Simulation summary

Au1 Lu2 Zn1 (Pm), on the lattice of Y2AuZn; DFT (r2SCAN); electronic DOS in a window of about ±0.2 eV centered on the Fermi energy: 0.599 states/eV per atom; average electron speed at the Fermi level: 4.067 10⁵ m/s; directionally averaged bare plasma frequency: 3.777 eV; directionally averaged resistivity–mean free path product: 16.83 10⁻¹⁶ Ω m²
Ni1 Pd1 Sn1 Ti1(110) slab (F-43m), 8.8 Å film; hybrid DFT (HSE06); electronic DOS in a window of about ±0.2 eV centered on the Fermi energy: 0.528 states/eV per atom
Mo1 Ni3 (Pmmn), +1.2% biaxial strain in the (010) plane; SOGGA11; electronic DOS in a window of about ±0.2 eV centered on the Fermi energy: 0.767 states/eV per atom
δ-AuSn (P63/mmc), +3% uniaxial strain along [1-100], other dimensions held; TM; electronic DOS in a window of about ±0.2 eV centered on the Fermi energy: 0.343 states/eV per atom; average electron speed at the Fermi level: 11.20 10⁵ m/s; elastic strain energy: 5.629 meV/atom; uniaxial stress σ (positive in tension): 3.423 GPa